First-principles data

Compound; Space group; Case; Theory; Magnetic moment [μB per atom]
hcp lutetium; -; -; HSE06 hybrid DFT; 0.63
Cu₃AlP₂; R3m; -; r2SCAN+rVV10; 0.00
Cs2LiVI6; P-3m1; -; r2SCAN meta-GGA; 0.20
Na3PuBr7; Cm; -; r2SCAN+rVV10; 0.36
FeTiNbO₆; P4₂nm; -; r2SCAN+U; 0.00
Sr₄Se₃; R-3m; -; r2SCAN meta-GGA; 0.00
Fe13Ge3; Pm-3m; -1.5% uniaxial strain along [111]; DFT (PBEsol); 1.51
ScCrGe2; Pbam; -; r2SCAN meta-GGA; 0.00
Sc2Si; I4/mmm; -; r2SCAN meta-GGA; 0.19
ilmenite-type silver antimonate; -; -; r2SCANh; 0.00
PuCuZnP2; P3m1; -; r2SCAN meta-GGA; 0.00
CsCl-type SmTl; -; -; LDA (VWN); 2.98